Calculated properties

When monoclinic PdBrF (space group No. 4) is calculated with r2SCAN+rVV10, the unit cell volume (6 atoms) is 118.6 Å³ and the volume per atom is 19.77 Å³.